## TlAgIn2Cl8 [R-3]
r2SCAN+rVV10 shifted to the HSE06 gap results
n(E ⊥ c) at 589 nm: 1.90
refractive index at 589 nm for light polarized along c: 1.89